Task: estimate the SevenNet-0 (machine-learned potential) result for SSe₂Sn₄Te (P2/m, monoclinic).
Answer: lowest zone-center optical phonon frequency (negative if imaginary) -65.81 1/cm

Task: estimate the PBEsol result for In2Al4P5As (P3m1) (on the lattice of Ga2Al4P5As).
Answer: lowest zone-center optical phonon frequency (negative if imaginary) 35.53 1/cm, average ε_∞ 9.046, long-wavelength index of refraction (isotropic average) 3.008 and double refraction (n_e − n_o) 0.035

Task: estimate the PBEsol+D3(BJ) result for methane (C2/c, monoclinic) (at p = 8 GPa).
Answer: lowest zone-center optical phonon frequency (negative if imaginary) 163.0 1/cm

Q: What does PBEsol give for Al₃In₅P₈ (Cm, monoclinic)?
A: The lowest zone-center optical phonon frequency (negative if imaginary) is 47.14 1/cm.

Task: estimate the HSE06 result for TiAuAl2 (P4/mmm).
Answer: lowest zone-center optical phonon frequency (negative if imaginary) 134.6 1/cm

Q: What does MACE-MPA-0 (machine-learned potential) give for Ag₂TeY₂ (P-6m2, hexagonal) (lattice fixed to that of Y₂Cu₂Te)?
A: The lowest zone-center optical phonon frequency (negative if imaginary) is -60.90 1/cm.

Task: estimate the HSE12 result for Cr₂MoNb₂Ta (Cmmm, orthorhombic).
Answer: lowest zone-center optical phonon frequency (negative if imaginary) 74.63 1/cm

Q: What does MACE-MPA-0 (machine-learned potential) give for BaAuO2 (P63/mmc) (+3.38% shear strain between [0001] and [11-20])?
A: The lowest zone-center optical phonon frequency (negative if imaginary) is 26.53 1/cm.

Task: estimate the rVV10 result for S₂Se₄Ti₃ (P-3m1, trigonal) (lattice fixed to that of Ge₃S₂Se₄).
Answer: lowest zone-center optical phonon frequency (negative if imaginary) 20.86 1/cm

Task: estimate the PBEsol result for L21 AlRu₂Ti.
Answer: lowest zone-center optical phonon frequency (negative if imaginary) 190.8 1/cm

Task: estimate the SevenNet-0 (machine-learned potential) result for Si₂Ti₂W (P4/mbm, tetragonal).
Answer: lowest zone-center optical phonon frequency (negative if imaginary) 78.06 1/cm

Q: What does r2SCAN+D3(BJ) give for SSb₃ScTe₅ (Pm, monoclinic)?
A: The lowest zone-center optical phonon frequency (negative if imaginary) is 36.09 1/cm.

Q: What does PBEsol give for Al₄La₂MgZn₃ (P-4m2, tetragonal)?
A: The lowest zone-center optical phonon frequency (negative if imaginary) is 79.69 1/cm.

Task: estimate the PBEsol result for Al₃As₆Ga₂Sb (P3m1, trigonal).
Answer: lowest zone-center optical phonon frequency (negative if imaginary) -30.36 1/cm

Task: estimate the HSE06 result for In3Al2P2As3 (Imm2).
Answer: lowest zone-center optical phonon frequency (negative if imaginary) 49.91 1/cm

Task: estimate the MACE-MPA-0 (machine-learned potential) result for Hf3CuZn2 (P4/mmm).
Answer: lowest zone-center optical phonon frequency (negative if imaginary) 70.88 1/cm

Task: estimate the PBEsol result for Nb₂Zr (Cmcm, orthorhombic).
Answer: lowest zone-center optical phonon frequency (negative if imaginary) 79.96 1/cm

Q: What does r2SCAN give for Al₂C₃GaZr₆ (C2/m, monoclinic) (-1% biaxial strain parallel to (001))?
A: The lowest zone-center optical phonon frequency (negative if imaginary) is 87.88 1/cm.

Task: estimate the HSE06 result for CdMgS₇Zn₅ (R3m, rhombohedral).
Answer: lowest zone-center optical phonon frequency (negative if imaginary) 31.04 1/cm

Task: estimate the PBEsol result for SSe₂TeZn₄ (R3m, rhombohedral).
Answer: lowest zone-center optical phonon frequency (negative if imaginary) 37.04 1/cm

Q: What does SevenNet-l3i5 (machine-learned potential) give for CuF₂Na (R-3m, rhombohedral)?
A: The lowest zone-center optical phonon frequency (negative if imaginary) is 117.7 1/cm.

Q: What does r2SCAN+D3(BJ) give for rock-salt magnesium selenide (+1.2% axial strain in the [001] direction)?
A: The lowest zone-center optical phonon frequency (negative if imaginary) is 169.3 1/cm, the average ε_∞ is 5.757, the long-wavelength index of refraction (isotropic average) is 2.399 and the double refraction (n_e − n_o) is 0.008.
In the lab, unstrained MgSe (rock salt, Fm-3m) shows an electronic permittivity of 5.9 and a refractive index of 2.44 (at 589 nm).

Task: estimate the r2SCAN result for YCrF6 (R-3) (remark: doubtful: the cell's symmetry or starting geometry may have kept it from a lower structure).
Answer: lowest zone-center optical phonon frequency (negative if imaginary) -29.55 1/cm

Q: What does HSE06 give for CsIn₂KO₂ (Cm, monoclinic)?
A: The lowest zone-center optical phonon frequency (negative if imaginary) is 49.97 1/cm.

Q: What does LDA give for F₆GaV (R-3, rhombohedral) (+2.25% biaxial strain parallel to (0001)) (remark: doubtful: it relaxed to a cell whose proportions differ from the given one's by over 8%)?
A: The lowest zone-center optical phonon frequency (negative if imaginary) is 169.8 1/cm.

Q: What does MACE-MPA-0 (machine-learned potential) give for Al₂NiRu (Cmmm, orthorhombic)?
A: The lowest zone-center optical phonon frequency (negative if imaginary) is 151.7 1/cm.

Q: What does r2SCAN give for BaSrBiSbO6 (Cm)?
A: The lowest zone-center optical phonon frequency (negative if imaginary) is 35.56 1/cm, the average ε_∞ is 4.769 and the long-wavelength index of refraction (isotropic average) is 2.184.

Task: estimate the MACE-MPA-0 (machine-learned potential) result for Al₂As₅In₃ (R3m, rhombohedral) (+1.5% axial strain in the [0001] direction).
Answer: lowest zone-center optical phonon frequency (negative if imaginary) 32.32 1/cm

Task: estimate the MACE-MPA-0 (machine-learned potential) result for YCuAl (C2/m).
Answer: lowest zone-center optical phonon frequency (negative if imaginary) 94.29 1/cm

Q: What does PET-OMat-S (machine-learned potential) give for FeTa₇ (I4/mmm, tetragonal)?
A: The lowest zone-center optical phonon frequency (negative if imaginary) is 92.42 1/cm.

Task: estimate the optB88-vdW result for PtSSe₅Sn₂ (P3m1, trigonal).
Answer: lowest zone-center optical phonon frequency (negative if imaginary) 13.26 1/cm

Q: What does MACE-MPA-0 (machine-learned potential) give for AuCuZn (P3m1)?
A: The lowest zone-center optical phonon frequency (negative if imaginary) is 46.03 1/cm.